Calculated properties

a-SiN0.333 (mass density 2.549 g cm⁻³) by r2SCAN+rVV10 (remark: a learned potential made the glass) => pressure P 1.0 GPa